DFT results

We ran GGA-PBEsol on anti-NiAs-type niobium mononitride and found that its volume of the unit cell is 41.75 Å³ and its number of atoms in the cell is 4.
We ran r²SCAN on ScRhSe in No. 216 and found that its volume of the unit cell is 221.4 Å³, its number of atoms in the cell is 12 and its volume per atom is 18.45 Å³.
We ran r²SCAN on Mn2CoAl in No. 216 and found that its volume of the unit cell is 198.9 Å³ and its number of formula units Z is 4.
When MgGeIn2O5 in No. 156 is calculated with LDA, the volume of the unit cell (Z = 1) is 109.3 Å³ and the volume per atom is 12.14 Å³.
When sodalite-type C4A3 is calculated with r2SCAN+rVV10, the volume of the unit cell (46 atoms) is 675.7 Å³.
When ZrSn2PtS8 in No. 156 is calculated with r2SCAN+rVV10, the volume of the unit cell is 262.1 Å³ and the number of formula units Z is 1.
When KLaZrSnO6 in I-4 is calculated with CHGNet 0.3.0 (machine-learned potential), the volume of the unit cell is 280.8 Å³, the number of formula units Z is 2 and the volume per atom is 14.04 Å³.
When BaPbHf2O6 in No. 146 is calculated with HSE, the volume of the unit cell (hexagonal axes) is 434.4 Å³ and the number of atoms in the cell is 30.